{"formula": "BaNiGa", "sg": "P21/c", "xc": "r²SCAN", "N(EF) [per eV per atom]": 0.66}
{"formula": "LaAsTe", "sg": "Pnma, no. 62", "case": "(101) facet, LaTe-terminated, with Te beneath, from the bulk band edges", "xc": "r2SCAN+rVV10", "VBM depth below vacuum [eV]": 4.1}
{"formula": "SnK2Cl2F4", "sg": "I4/mmm, no. 139", "xc": "HSE", "computed VBM–CBM gap [eV]": 6.1}
{"formula": "UKSiO5", "sg": "C2/c, no. 15", "xc": "r2SCAN+U", "formation enthalpy [eV per atom]": -3.1}
{"formula": "In2Ni2Ba", "sg": "C2/m, no. 12", "xc": "r²SCAN", "bare conduction-electron plasma energy Ep [eV]": 3.95, "unscreened plasma energy (minimum over polarisation directions) [eV]": 3.24, "lowest volume plasmon energy Ep [eV]": 10.43, "plasmonic quality factor −ε1/ε2 at 633 nm": 0.42, "solar absorptance of an opaque sample [%]": 40, "daylight transmittance of a 10 nm film [%]": 36}
{"formula": "PdHfSb", "sg": "P-62m, no. 189", "case": "under biaxial strain of +0.5% in the (0001) plane", "xc": "CHGNet 0.3.0 (machine-learned potential)", "V/N [A^3/atom]": 20}
{"formula": "C12H15N3O", "sg": "P-1, no. 2", "xc": "r2SCAN+rVV10", "24 component of the elastic stiffness tensor in Voigt notation [GPa]": 2.8, "25 component of the elastic stiffness tensor in Voigt notation [GPa]": 1.0, "26 component of the elastic stiffness tensor in Voigt notation [GPa]": 3.7, "34 component of the elastic stiffness tensor in Voigt notation [GPa]": -0.1, "35 component of the elastic stiffness tensor in Voigt notation [GPa]": 0.2, "36 component of the elastic stiffness tensor in Voigt notation [GPa]": -0.1}
{"formula": "ZrHfAs2", "sg": "P-3m1, no. 164", "xc": "r²SCAN", "remark": "metallic, and in good metals electrons carry most of the heat", "K/μ": 1.82, "longitudinal sound velocity [km/s]": 5.10, "speed of sound (transverse waves) [km/s]": 2.87, "average elastic wave velocity vm [km/s]": 3.20, "Debye characteristic temperature [K]": 350, "amorphous limit of the lattice thermal conductivity [W/(m K)]": 0.82}
{"formula": "MnHC2O3", "sg": "P2_1/c, no. 14", "case": "at 300 kelvin", "xc": "r²SCAN", "intragrain lattice thermal conductivity along a for a grain size of 100 nm [W/(m K)]": 1.8, "intragrain lattice thermal conductivity along b for a grain size of 100 nm [W/(m K)]": 1.6, "grain-interior phonon thermal conductivity parallel to c at 100 nm grain size [W/(m K)]": 1.8}
{"formula": "HgTe", "sg": "F-43m", "xc": "HSE06+D3", "total magnetic moment per atom [μB per atom]": 0.0}
{"formula": "In4C6Te5", "sg": "P3, no. 143", "xc": "r2SCAN+rVV10", "V/N [A^3/atom]": 25}
{"formula": "InCdPS", "sg": "R3m, no. 160", "case": "(01-18) facet, InCdPS-terminated, with InCdPS beneath, from the bulk band edges", "xc": "r2SCAN+rVV10", "VBM depth below vacuum [eV]": 5.6}
{"formula": "AlZn12Ag6", "sg": "R-3, no. 148", "xc": "r²SCAN", "N(EF) [per eV per atom]": 0.17}
{"formula": "SnCdYb", "sg": "P-62m, no. 189", "xc": "r²SCAN", "formation enthalpy [eV per atom]": -0.6}
{"formula": "amorphous tin gallium tungsten oxide (Sn0.52Ga0.31W0.17O2.015)", "xc": "r2SCAN+rVV10", "remark": "a learned potential made the glass; this method failed its lab check; its conductivities tend to be low", "kAF (T = 600 K) [W/(m K)]": 0.857}
{"formula": "Ni2B", "sg": "Pnma, no. 62", "xc": "r²SCAN", "interband part of Im ε(ω) at a photon energy of 0.5 eV": 95, "interband part of Im ε(ω) at a photon energy of 0.75 eV": 52, "interband part of Im ε(ω) at a photon energy of 1 eV": 31, "interband part of Im ε(ω) at a photon energy of 1.25 eV": 24, "interband part of Im ε(ω) at a photon energy of 1.5 eV": 22, "interband part of Im ε(ω) at a photon energy of 2 eV": 24}
{"formula": "MoZrO5", "sg": "C2/c, no. 15", "xc": "r²SCAN", "formation enthalpy [eV per atom]": -2.7}
{"formula": "KMgAuSe2", "sg": "Cmme", "xc": "r2SCAN+rVV10", "computed VBM–CBM gap [eV]": 2.4}
{"formula": "In3Pu", "sg": "P4/mmm, no. 123", "xc": "WC", "remark": "not the ground state", "total magnetic moment per atom [μB per atom]": 0.0}
{"formula": "FeCsBr4", "sg": "Pnma, no. 62", "xc": "r2SCAN+U+rVV10", "mh* (∥ b) [mₑ]": 0.62, "effective mass of holes in the a direction [mₑ]": 7.1}
{"formula": "Au3Ag2Cu3", "sg": "Immm, no. 71", "xc": "r²SCAN", "average net Bader charge per Cu atom [e]": 0.33, "average net Bader charge per Ag atom [e]": 0.08, "average net Bader charge per Au atom [e]": -0.38}
{"formula": "RuCu2O5", "sg": "P2/m, no. 10", "xc": "r²SCAN", "V/N [A^3/atom]": 10}
{"formula": "In4Pt4Y", "sg": "P6_3/mmc, no. 194", "case": "neutral vacancy on the platinum sublattice (V_Pt), 4f (1/3, 2/3, z) with z = 0.09, Pt-rich chemical potentials", "xc": "r²SCAN", "E_f [eV]": 1.6}
{"formula": "ZrSi2 (010)/orthorhombic SrZrO3 (010) interface", "xc": "r2SCAN+rVV10 with HSE06 band edges", "remark": "this method failed a lab check: a barrier's change between two metals on one substrate", "Schottky barrier Φn [eV]": 1.09, "Schottky barrier Φp [eV]": 4.21}